We ran r2SCAN on orthorhombic CuFe2S3 (at 300 K) and found that its a-axis κph within one 100 nm crystallite is 3.2 W/(m·K), its b-axis lattice thermal conductivity of a single 100 nm grain is 3.1 W/(m·K) and its phonon thermal conductivity in the c direction inside one 100 nm grain is 3.4 W/(m·K).
We ran r2SCAN+rVV10 on monoclinic ordered MgSnAs0.5P1.5 (No. 5) (at 300 K) and found that its a-axis κph within one 100 nm crystallite is 5.7 W/(m·K), its b-axis lattice thermal conductivity of a single 100 nm grain is 5.1 W/(m·K) and its phonon thermal conductivity in the c direction inside one 100 nm grain is 5.2 W/(m·K).
We ran r2SCAN on SrSbF5 (Pbcm) (at 300 K) and found that its a-axis κph within one 100 nm crystallite is 0.74 W/(m·K), its b-axis lattice thermal conductivity of a single 100 nm grain is 0.80 W/(m·K) and its phonon thermal conductivity in the c direction inside one 100 nm grain is 1.2 W/(m·K).
We ran r2SCAN on rhombohedral Hf2Ru3Sb2 (hafnium ruthenium antimonide) (No. 160) (at 300 K) and found that its a-axis κph within one 100 nm crystallite is 6.7 W/(m·K), its b-axis lattice thermal conductivity of a single 100 nm grain is 6.7 W/(m·K) and its phonon thermal conductivity in the c direction inside one 100 nm grain is 5.8 W/(m·K).
We ran r2SCAN+rVV10 on P2TeSe6 (R3) (at 300 K) and found that its a-axis κph within one 100 nm crystallite is 1.0 W/(m·K), its b-axis lattice thermal conductivity of a single 100 nm grain is 1.0 W/(m·K) and its phonon thermal conductivity in the c direction inside one 100 nm grain is 0.40 W/(m·K).
When trigonal Ba3MgSi2O8 (No. 147) (at 300 K) is calculated with r2SCAN, the a-axis κph within one 100 nm crystallite is 0.97 W/(m·K), the b-axis lattice thermal conductivity of a single 100 nm grain is 0.97 W/(m·K) and the phonon thermal conductivity in the c direction inside one 100 nm grain is 1.1 W/(m·K).
When orthorhombic K2Li14Pb3O14 (potassium lithium lead oxide) (No. 71) (at 300 K) is calculated with r2SCAN, the a-axis κph within one 100 nm crystallite is 1.8 W/(m·K), the b-axis lattice thermal conductivity of a single 100 nm grain is 1.6 W/(m·K) and the phonon thermal conductivity in the c direction inside one 100 nm grain is 1.6 W/(m·K).
When orthorhombic BaCaCdSb2 (barium calcium cadmium antimonide) (No. 36) (at 300 K) is calculated with r2SCAN+rVV10, the a-axis κph within one 100 nm crystallite is 1.6 W/(m·K), the b-axis lattice thermal conductivity of a single 100 nm grain is 1.1 W/(m·K) and the phonon thermal conductivity in the c direction inside one 100 nm grain is 1.0 W/(m·K).